compound, space group, case, method, remark, formation energy [eV/atom], experimental value
hexagonal CrI3, No. 193, -, r2SCAN+U+rVV10, -, -0.53, "CrI3 (hexagonal): formation enthalpy = -205 kJ/mol, or -0.5312 eV/atom (298 K)"
Rb7H5S, Cmcm, -, r2SCAN+rVV10, -, -0.47, -
rhombohedral AuCa2N, No. 160, -, HSE06, doubtful: it includes the strain energy of another functional's geometry, -0.73, -
Mn2CuAl, P4mm, -, r²SCAN, -, -0.16, -
Ti3Rh4Al8, Fm-3m, -, r²SCAN, -, -0.84, -
AuAgSb4, P2/m, -, optPBE-vdW, -, 0.05, -
orthorhombic ordered CaPb2Te1.5Se1.5, No. 59, 2/2 superlattice, HSE06, -, -1.00, -
orthorhombic Lu2Mn3NiSn4, No. 21, -, r²SCAN, doubtful, -0.23, -
langbeinite-type Cs2Mo3Ni2O12, -, -, r2SCAN+U, -, -1.93, -
Ca2Al2Se5, Ima2, -, LDA, -, -1.32, -
monoclinic MoO5Zr, No. 15, -, r²SCAN, -, -2.72, -
tetragonal CrO6SbTi, No. 113, -, r2SCAN+U, -, -2.42, -
monoclinic AlO4W, No. 14, -, PBEsol, -, -2.46, -
monoclinic SSeSn, No. 14, -, r2SCAN+rVV10, -, -0.37, -
Hf4Ir2Pd2Sn2SbAs, R3m, -, r²SCAN, -, -0.89, -
tetragonal AgHfInS4, No. 91, -, r2SCAN+rVV10, -, -1.09, -
monoclinic Al4As3BNP, No. 8, -, PBEsol, -, -0.19, -
Y2Ir2In, Immm, -, PET-OMat-S (machine-learned potential), -, -0.77, -
trigonal AlEuO6Te, No. 149, -, r²SCAN, -, -2.39, -
orthorhombic Ga2S2Se2Zn, No. 35, 1/1 superlattice, PET-OMAD-S (machine-learned potential), -, -0.68, -
orthorhombic AlB6Mn5, No. 47, -, r²SCAN, -, -0.38, -
monoclinic AsGe5W3, No. 5, -, PBEsol, -, 0.13, -
trigonal Ra3SeTe2, No. 164, -, r2SCAN+rVV10, -, -2.07, -
tetragonal N4TeZn3, No. 121, -, HSE06, -, 0.24, -